r2SCAN+rVV10 run on monoclinic magnesium telluride (MgTe8) [C2, No. 5] finished: bulk modulus = 27 GPa
r2SCAN+rVV10 run on Ba4As2P [I-42d] finished: states at the Fermi level = 1.06 per eV per atom
r2SCAN+D3(BJ) run on CuCN [R3m] (remark: doubtful: it relaxed to a cell whose proportions differ from the given one's by over 8%) finished: volume = 15.0 Å³/atom
r2SCAN+rVV10 run on trigonal cesium indium gallium chloride (CsInGa2Cl8) [P-3, No. 147] finished: electron mass (in the ab plane) = 0.59 m_e, electron mass (along c) = 0.62 m_e
r2SCAN+rVV10 with HSE06 band edges run on tetragonal TiAl3(001)/orthorhombic InSbS3(001) Schottky contact, lattice match 2 (remark: this method failed a lab check: a barrier's change between two metals on one substrate) finished: electron barrier = 0.172 eV, hole barrier = 1.98 eV
r2SCAN meta-GGA run on trigonal Sr6RhCu intermetallic [P-31c, No. 163] finished: field gradient Vzz (Sr) = -5.43 ×10²¹ V/m², field gradient's asymmetry (Sr) = 0.19, quadrupole coupling size (Sr) = 40.0 MHz, highest NQR line (Sr) = 6.65 MHz, field gradient Vzz (Rh) = 0.77 ×10²¹ V/m², field gradient's asymmetry (Rh) = 0.00
SevenNet-l3i5 (machine-learned potential) run on monoclinic AlGa4N2AsP2 [Pm, No. 6] finished: volume = 17.5 Å³/atom
r2SCAN+rVV10 run on Ba2OBr2 [Ibam] finished: mean phonon frequency (Ba) = 94 cm-1, mean phonon frequency (O) = 320 cm-1, mean phonon frequency (Br) = 82 cm-1
r2SCAN meta-GGA run on tetragonal TiMnRh2 intermetallic [P4/mmm, No. 123] finished: log moment slope with log volume = 0.32, hydrostatic bulk modulus = 188 GPa
HSE06 hybrid DFT run on α-Al2O3 [R-3c], Mg on Al's site next to Si on Al's site (remark: some electrons of Mg_Al–Si_Al(-4) may be the host's own; shallow levels aren't counted) finished: lowest stable charge = -4 e
r2SCAN meta-GGA run on orthorhombic Pd3GeBi2 [Cmc21, No. 36] finished: reflectance (450 nm) = 59 %, reflectance (550 nm) = 61 %, reflectance (633 nm) = 62 %, reflectance (650 nm) = 63 %
r2SCAN meta-GGA run on cubic TiRuRhSn intermetallic [F-43m, No. 216] finished: absorption of a small sphere in water (400 to 700 nm) = 6.4 μm²/μm³, absorption of a small sphere in water (700 to 1350 nm) = 3.1 μm²/μm³